Computed values

[r2SCAN meta-GGA] Ac₃CmZr₄O₁₄ [R3̄m]: Cm local moment mCm = 6.31 μB
[r2SCAN meta-GGA] a-O₀.₆La₀.₄, C substituting for O (CO), mean over sites (remark: the same calculation in HSE06 failed its lab check; a learned potential made the glass): (2-/+) defect level above the top of the valence band = 2.65 eV
[r2SCAN+rVV10] AgCu3Ga4Se8 [P1]: theoretical bandgap = 0.59 eV
[r2SCAN+rVV10 and r2SCAN] CdInPSe [R3m]: second-order elastic constant C11 = 99.1 GPa, second-order elastic constant C12 = 44.6 GPa, second-order elastic constant C13 = 40.3 GPa, second-order elastic constant C33 = 109 GPa, second-order elastic constant C44 = 19.6 GPa, second-order elastic constant C14 = -8.5 GPa
[r2SCAN meta-GGA] CaMg2In [F-43m]: Ca 3d PDOS at EF (states/eV/Ca atom) = 0.37, In 5s PDOS at EF (states/eV/In atom) = 0.013, In 5p PDOS at EF (states/eV/In atom) = 0.30
[r2SCAN+rVV10] Mg2ZnO3 [Immm]: cell volume per atom = 9.4 Å^3/atom
[r2SCAN meta-GGA] Y₂Ti₂O₅Se₂ [I4/mmm], at 600 K: frequency ω at which the normalized cumulative κL reaches 50% = 86 cm-1, frequency ω at which the normalized cumulative κL reaches 90% = 341 cm-1
[r2SCAN meta-GGA] Sc3Mo2Si3 [P63/mcm]: calculated density = 5.07 g/cc, energy above the convex hull of competing phases = 21 meV atom⁻¹, cohesive energy = 5.37 eV/atom, N(EF) = 0.46 per eV per atom
[r2SCAN+rVV10] Ba₅WN₅ [C2/m]: average Ba Bader charge = 1.28 e, average W Bader charge = 2.24 e, average N Bader charge = -1.67 e
[HSE06 hybrid DFT] La₂Bi₄O₉ [C2]: theoretical lowest direct band-gap energy E_dir = 2.613 eV
[r2SCAN+rVV10] CsBa₁₆O₁₆ [Cmmm]: weighted surface energy γ̄ (Wulff shape) = 0.18 J m-2, percentage area of the main crystallographic form in the equilibrium habit = 71 %, flatness of the minimum-surface-energy crystal shape = 5.01, elongation of the Wulff shape = 1.05, particle sphericity from the Wulff construction = 0.59, 5 nm particle formation energy = -2.590 eV/atom
[r2SCAN meta-GGA] La2Pt3Al4Si [P-4m2]: avg. Bader vol. (La) = 21.3 Å³, avg. Bader vol. (Pt) = 32.6 Å³, avg. Bader vol. (Al) = 7.7 Å³, avg. Bader vol. (Si) = 23.9 Å³